First-principles data

r²SCAN gives D023 HfAl3 (I4/mmm, No. 139) a unit cell volume of 269.6 Å³ and a number of formula units Z of 4.
PET-OMat-S (machine-learned potential) predicts that ZrNbC2 (P-6m2, No. 187) has a unit cell volume (Z = 1) of 50.59 Å³.
r²SCAN gives AgAu8Ge2 (C2/m) a unit cell volume of 401.7 Å³ and a number of atoms in the cell of 22.
r²SCAN gives BaSr2 (Pnma, No. 62) a unit cell volume of 722.8 Å³, a number of formula units Z of 4 and a volume per atom of 60.23 Å³.
LDA gives CuAu2AgIn (P3m1) a unit cell volume (Z = 1) of 89.39 Å³.
r2SCAN+SOC gives Sc3Ru2Al (P4/mmm, No. 123) a unit cell volume of 104.5 Å³, a number of formula units Z of 1 and a volume per atom of 17.41 Å³.
HSE06 predicts that YGaOSe2 (P4/nmm) has a unit cell volume (Z = 2) of 194.2 Å³ and a volume per atom of 19.42 Å³.
GFN1-xTB (tight binding) predicts that TiSi3C4 (P-4m2, No. 115) has a unit cell volume of 90.54 Å³, a number of atoms in the cell of 8 and a volume per atom of 11.32 Å³.
r²SCAN predicts that UMoB2 (Pnma, No. 62) has a unit cell volume (16 atoms) of 206.7 Å³.
r2SCAN+D3(BJ) predicts that Cu2ZrSe3 (C2/m, No. 12) has a unit cell volume of 494.5 Å³ and a number of atoms in the cell of 24.
r2SCAN+rVV10 predicts that Li4YZnP3 (R3m, No. 160) has a unit cell volume (hexagonal axes, Z = 3) of 425.8 Å³.
revTPSS gives WB4 (P63/mmc, No. 194) a unit cell volume (Z = 2) of 81.60 Å³ and a volume per atom of 8.160 Å³.
r²SCAN predicts that Mg6AgSn (P4/mmm) has a unit cell volume of 168.4 Å³ and a number of atoms in the cell of 8.
GAM gives SrPd3B (Imma, No. 74) a unit cell volume of 382.6 Å³ and a number of atoms in the cell of 20.
r2SCAN+rVV10 predicts that BaHgCdBr6 (P312, No. 149) has a unit cell volume of 306.2 Å³ and a number of atoms in the cell of 9.
r²SCAN predicts that GaNbO4 (I-4m2, No. 119) has a unit cell volume of 146.0 Å³, a number of atoms in the cell of 12 and a volume per atom of 12.17 Å³.
HSE06 gives Pb3STeSe (C2/m, No. 12) a unit cell volume of 721.8 Å³ and a number of atoms in the cell of 24.
r²SCAN gives ZrSiC2 (P3m1) a unit cell volume of 53.47 Å³ and a number of formula units Z of 1.
r2SCAN+D3(BJ)-ATM gives TiTe (P-6m2, No. 187) a unit cell volume (2 atoms) of 41.79 Å³.
r²SCAN predicts that TaCo2Pd (R-3m) has a unit cell volume (hexagonal axes) of 473.4 Å³ and a number of formula units Z of 9.
r2SCAN+D3 predicts that A15 V3Sn has a unit cell volume of 123.9 Å³ and a number of atoms in the cell of 8.
PET-OMat-S (machine-learned potential) predicts that TaSiCSn (Pmm2, No. 25) has a unit cell volume (Z = 1) of 68.41 Å³ and a volume per atom of 17.10 Å³.
SevenNet-l3i5 (machine-learned potential) predicts that angelellite (Fe4As2O11) (remark: not the ground state) has a unit cell volume of 200.6 Å³ and a number of atoms in the cell of 17.
GGA-PBEsol gives B7P2N3Sb2 (R3m) a unit cell volume (hexagonal axes) of 447.1 Å³ and a number of formula units Z of 3.
HSE06 gives AgGa3As2S2 (P-4m2, No. 115) a unit cell volume of 179.8 Å³, a number of formula units Z of 1 and a volume per atom of 22.47 Å³.
LAK predicts that wurtzite CuH has a unit cell volume of 33.60 Å³ and a number of formula units Z of 2.
r²SCAN gives LaAg4F12 (Im-3, No. 204) a unit cell volume of 583.8 Å³ and a number of atoms in the cell of 34.
r²SCAN gives RbAlC2O6 (R-3, No. 148) a unit cell volume (hexagonal axes, 30 atoms) of 365.5 Å³.
r²SCAN gives NaEuNb2O6 (Fm-3m, No. 225) a unit cell volume (40 atoms) of 508.0 Å³.
MACE-MPA-0 (machine-learned potential) predicts that SiGe2P4 (Fd-3m) has a unit cell volume of 1066 Å³, a number of formula units Z of 8 and a volume per atom of 19.03 Å³.
MS2 predicts that LaAuSb2 (P4/nmm, No. 129) has a unit cell volume (8 atoms) of 204.4 Å³.
r²SCAN predicts that Y2Ir2Ge (C2/c, No. 15) has a unit cell volume (Z = 4) of 402.0 Å³ and a volume per atom of 20.10 Å³.